Computed values

ZnSn(SO4)3 (R3c) by r²SCAN (remark: has imaginary modes) => most imaginary phonon frequency -56 cm-1, highest phonon frequency 1364 cm-1
TaIn3O7 (P-1) by r²SCAN (remark: has imaginary modes) => most imaginary phonon frequency -101 cm-1, highest phonon frequency 919 cm-1
V2ZrSrO8 (C2/m) by r²SCAN (remark: has imaginary modes) => most imaginary phonon frequency -33 cm-1, highest phonon frequency 999 cm-1, highest longitudinal phonon frequency at gamma 995 cm-1
BaYMn2O5 (P4/mmm) by r2SCAN+U (remark: has imaginary modes) => most imaginary phonon frequency -160 cm-1
MgBi4S7 (Cm) by r2SCAN+rVV10 (remark: has imaginary modes) => most imaginary phonon frequency -13 cm-1, highest phonon frequency 355 cm-1, highest longitudinal phonon frequency at gamma 355 cm-1
SnSr2BaO5 (Immm) by r²SCAN (remark: has imaginary modes) => most imaginary phonon frequency -70 cm-1, highest phonon frequency 770 cm-1, highest longitudinal phonon frequency at gamma 770 cm-1
InGaF4 (Cmcm) by r²SCAN (remark: has imaginary modes) => most imaginary phonon frequency -77 cm-1, highest phonon frequency 621 cm-1, highest longitudinal phonon frequency at gamma 597 cm-1
Li5SbO5 (C2/m) by r²SCAN (remark: has imaginary modes) => most imaginary phonon frequency -43 cm-1, highest phonon frequency 818 cm-1, highest longitudinal phonon frequency at gamma 818 cm-1
Cs2CdFeC6N6 (Fm-3m) by r²SCAN (remark: has imaginary modes) => most imaginary phonon frequency -57 cm-1, highest phonon frequency 2195 cm-1
BiBa4PO (I4mm) by r2SCAN+rVV10 (remark: has imaginary modes) => most imaginary phonon frequency -8 cm-1, highest phonon frequency 369 cm-1, highest longitudinal phonon frequency at gamma 317 cm-1
Cu2BaGeSeS3 (P1) by r²SCAN (remark: has imaginary modes) => most imaginary phonon frequency -27 cm-1, highest phonon frequency 393 cm-1, highest longitudinal phonon frequency at gamma 393 cm-1
Ti2KF7 (P2/m) by r2SCAN+U (remark: has imaginary modes) => most imaginary phonon frequency -158 cm-1, highest phonon frequency 652 cm-1, highest longitudinal phonon frequency at gamma 652 cm-1
MoCr2F8 (C2/m) by r2SCAN+U (remark: has imaginary modes) => most imaginary phonon frequency -261 cm-1
TiLa2SrN4 (Cmcm) by r²SCAN (remark: has imaginary modes) => most imaginary phonon frequency -100 cm-1, highest phonon frequency 802 cm-1, highest longitudinal phonon frequency at gamma 802 cm-1
ScRb3F6 (Fm-3m) by r²SCAN (remark: has imaginary modes) => most imaginary phonon frequency -90 cm-1, highest phonon frequency 557 cm-1, highest longitudinal phonon frequency at gamma 557 cm-1
ScPt2Sn (Fm-3m) by r²SCAN (remark: has imaginary modes) => most imaginary phonon frequency -46 cm-1, highest phonon frequency 234 cm-1
Zn3GeF8 (Cm) by r²SCAN (remark: has imaginary modes) => most imaginary phonon frequency -43 cm-1, highest phonon frequency 618 cm-1, highest longitudinal phonon frequency at gamma 618 cm-1
GeNb3O6 (P6_3/mcm) by r²SCAN (remark: has imaginary modes) => most imaginary phonon frequency -120 cm-1
V4SrO8 (C2/m) by r2SCAN+U (remark: has imaginary modes) => most imaginary phonon frequency -161 cm-1, highest phonon frequency 701 cm-1, highest longitudinal phonon frequency at gamma 701 cm-1
Pb3V2O8 (P21/c) by r²SCAN (remark: has imaginary modes) => most imaginary phonon frequency -36 cm-1, highest phonon frequency 916 cm-1, highest longitudinal phonon frequency at gamma 916 cm-1
Br (Cmce) by r2SCAN+rVV10 (remark: has imaginary modes) => most imaginary phonon frequency -27 cm-1, highest phonon frequency 266 cm-1
MoSrO3 (P-1) by r2SCAN+U (remark: has imaginary modes) => most imaginary phonon frequency -37 cm-1, highest phonon frequency 770 cm-1
FeLaSrO4 (I4mm) by r2SCAN+U (remark: has imaginary modes) => most imaginary phonon frequency -73 cm-1, highest phonon frequency 739 cm-1, highest longitudinal phonon frequency at gamma 692 cm-1
TaCoBa2O6 (Immm) by r2SCAN+U (remark: has imaginary modes) => most imaginary phonon frequency -530 cm-1, highest phonon frequency 781 cm-1